Computed values

Li3AlP2 (Cmce, No. 64) by r²SCAN+rVV10 -> M_tot per f.u. 0.00 μ_B
Mg30NiVO32 (P4/mmm, No. 123) by r²SCAN+U -> total magnetic moment per formula unit 5.00 μB